First-principles data

[r2SCAN+rVV10] Cs₂Hg₂ZnPo₄ in C222: energy of formation = -0.52 eV/atom
[r2SCAN] Mn5Ni3As4 in Pm: energy of formation = -0.39 eV/atom